Computed values

Crystal & Symmetry & Method & γ [mJ/(mol K²)] \\
\hline
VMoSe$_{2}$Te$_{2}$ & P3m1 & PBEsol+DMFT & 19.626 \\